Calculated properties

Calculations on Ba2CaUO6 (C2/m, No. 12) with r2SCAN with HSE06 band edges (remark: only lower bounds) yield a p type limit above valence band of 1.04 eV and a n type limit below conduction band of -0.49 eV.